According to MS2, InN (indium nitride) has a unit cell volume of 62.04 Å³ and a number of atoms in the cell of 4. At the r2SCAN+rVV10 level, strontianite (strontium carbonate) shows a cell volume of 253.4 Å³ and a number of atoms in the cell of 20. According to PBEsol, Cs₄PF in Pmn2₁ has a volume of the conventional unit cell (Z = 2) of 524.2 Å³ and a volume per atom of 43.68 Å³. At the r2SCAN+rVV10 level, RhBi2 in P-1 shows a conventional cell volume (Z = 4) of 305.2 Å³. According to PET-OMat-S (machine-learned potential), Na₅Cl₄Br in R3̄m has a cell volume (hexagonal axes) of 719.1 Å³ and a number of formula units Z of 3. According to MACE-MPA-0 (machine-learned potential), Ag₂HgSiSe₄ in Pmn2₁ has a cell volume V of 430.0 Å³, a number of atoms in the cell of 16 and a volume per atom of 26.88 Å³. At the r²SCAN level, BaSrMn₂Sn₂Sb₂ in Amm2 shows a conventional cell volume of 471.4 Å³ and a number of formula units Z of 2. At the LDA level, HfNbN2 in P-6m2 shows a cell volume of 42.67 Å³ and a number of atoms in the cell of 4. According to r²SCAN, zinc-blende GaSb in F-43m has a unit cell volume (8 atoms) of 230.9 Å³. According to SevenNet-0 (machine-learned potential), Zr2SiGe in Pmn21 has a unit cell volume of 147.6 Å³ and a number of formula units Z of 2. At the MACE-MPA-0 (machine-learned potential) level, TiGeSi in Imm2 (remark: doubtful: it relaxed to a cell whose proportions differ from the given one's by over 8%) shows a unit cell volume of 91.75 Å³ and a number of atoms in the cell of 6. At the LDA level, Cs3RbTe2 in P-4m2 shows a unit cell volume of 318.0 Å³, a number of atoms in the cell of 6 and a volume per atom of 53.01 Å³. At the r²SCAN level, δ-titanium hydride shows a unit cell volume of 85.45 Å³ and a number of formula units Z of 4. At the MACE-MPA-0 (machine-learned potential) level, NbMoN₂ in P3̄m1 shows a volume of the conventional unit cell (Z = 1) of 41.83 Å³ and a volume per atom of 10.46 Å³. At the PBE level, Sr₃SeCl₄ in R3̄m shows a unit cell volume (hexagonal axes, 24 atoms) of 714.0 Å³. According to SevenNet-0 (machine-learned potential), AlGa₅P₄As₂ in Cm has a cell volume (Z = 2) of 520.4 Å³ and a volume per atom of 21.68 Å³.